Computed values

Compound & Symmetry & Functional & Result \\
\hline
Ag$_{4}$IBr$_{4}$Cl & No. 8 & r2SCAN+rVV10 & volume of the conventional unit cell 520.4 Å³; number of atoms in the cell 20 \\
Cr$_{4}$Al & No. 87 & DFT (r2SCAN) & volume of the conventional unit cell 132.0 Å³; number of atoms in the cell 10 \\
tetragonal Sr₂HfRuO₆ & I4/m & RPBE & unit-cell volume (Z = 2) 269.7 Å³; volume per atom 13.48 Å³ \\
beryllium selenate (BeSeO$_{4}$) & No. 82 & r2SCAN+rVV10 & unit cell volume (12 atoms) 149.4 Å³ \\
Cu$_{2}$I$_{3}$ & No. 9 & DFT (r2SCAN) & volume of the unit cell 620.9 Å³; number of atoms in the cell 20 \\
SrPd2P2 & Fmmm & AM05 & unit cell volume (Z = 4) 344.8 Å³ \\
Lu$_{2}$HfN$_{3}$ & No. 164 & r2SCAN+SOC & volume of the unit cell 75.27 Å³; number of formula units Z 1 \\
Li3Ag & Pm-3m & PET-OMAD-S (machine-learned potential) & cell volume V 65.42 Å³; number of atoms in the cell 4; volume per atom 16.35 Å³ \\
Ga5As2Sb3 & R3m & WC & cell volume V (hexagonal axes) 800.6 Å³; number of atoms in the cell 30; volume per atom 26.69 Å³ \\
MgCd$_{2}$Zn$_{3}$Te$_{6}$ & No. 25 & DFT (PBEsol) & unit-cell volume 369.5 Å³; number of formula units Z 1 \\
Y$_{2}$CoAgBi$_{2}$ & No. 160 & PET-OMat-S (machine-learned potential) & cell volume (hexagonal axes) 446.3 Å³; number of atoms in the cell 18; volume per atom 24.79 Å³ \\
PrCuIn & No. 189 & r2SCAN+rVV10 & cell volume (9 atoms) 202.3 Å³ \\
Nb$_{4}$MoCo$_{3}$ & No. 123 & PET-OMat-S (machine-learned potential) & conventional cell volume (Z = 1) 122.7 Å³; volume per atom 15.34 Å³ \\
La$_{2}$PdGa & No. 38 & DFT (r2SCAN) & cell volume (8 atoms) 214.7 Å³ \\
LaZn$_{2}$GaGe & No. 44 & DFT (r2SCAN) & cell volume V 196.1 Å³; number of formula units Z 2; volume per atom 19.61 Å³ \\
LiCuFeO4 & Imma & r2SCAN+U & volume of the conventional unit cell 289.0 Å³; number of formula units Z 4 \\
Hg$_{4}$Zn$_{2}$S$_{3}$Te$_{3}$ & No. 156 & Stillinger-Weber (force field) & volume of the conventional unit cell 328.3 Å³; number of formula units Z 1 \\
L12 Ti3Al & Pm-3m & DFT (PBE) & conventional cell volume (4 atoms) 66.25 Å³; volume per atom 16.56 Å³ \\
Rb$_{2}$Au$_{7}$As$_{4}$ & No. 5 & DFT (PBE) & volume of the unit cell 775.6 Å³; number of atoms in the cell 26 \\
Cu$_{3}$ZnW$_{4}$O$_{16}$ & No. 1 & r2SCAN+U & unit cell volume 266.2 Å³; number of atoms in the cell 24 \\
Ta$_{2}$ZnPb & No. 47 & PET-OMat-S (machine-learned potential) & unit cell volume (4 atoms) 76.07 Å³ \\
TlIn$_{4}$ & No. 87 & r2SCAN+rVV10 & volume of the conventional unit cell (Z = 2) 263.6 Å³ \\
Zr$_{11}$VO$_{24}$ & No. 1 & DFT (r2SCAN) & cell volume 421.6 Å³; number of atoms in the cell 36; volume per atom 11.71 Å³ \\
AsPS$_{3}$ & No. 12 & PET-OMAD-S+D3(BJ) (machine-learned potential) & volume of the conventional unit cell 355.6 Å³; number of atoms in the cell 20 \\
BaCaSbH & P-6m2 & DFT-LDA & volume of the conventional unit cell (Z = 1) 105.9 Å³ \\
YNi2Ge & P63/mmc & DFT (r2SCAN) & volume of the conventional unit cell (Z = 2) 129.4 Å³ \\
GeSnS3Se & P3m1 & PET-OMAD-S+D3(BJ) (machine-learned potential) & volume of the conventional unit cell 120.8 Å³; number of formula units Z 1 \\
Hf$_{4}$AgCu & No. 123 & hybrid DFT (HSE06) & cell volume (Z = 1) 119.5 Å³ \\
La3UO7 & Cmcm & r2SCAN+U & cell volume (Z = 4) 715.4 Å³ \\
lead(II) metavanadate (PbV$_{2}$O$_{6}$) & No. 51 & DFT (PBEsol) & cell volume V 211.6 Å³; number of formula units Z 2 \\
ThCoGe$_{2}$Si & No. 107 & DFT (r2SCAN) & unit-cell volume 175.4 Å³; number of atoms in the cell 10; volume per atom 17.54 Å³ \\
InGaO$_{2}$ & No. 166 & hybrid DFT (HSE06) & cell volume V (hexagonal axes, 12 atoms) 151.3 Å³; volume per atom 12.61 Å³ \\